Simulation summary

Crystal, Space group, Case, Functional, Remark, Result
GaInPAs, Pmm2, -, PBEsol0, -, theoretical band gap 1.71 eV
Fe₂Si, P3̄m1, biaxially strained by +1% in the (0001) plane, MS1, doubtful, density of states within about 0.2 eV of the Fermi level 0.255 states/eV per atom; spin polarisation near the Fermi level 96.22 %; largest spin moment on one atom 2.664 μB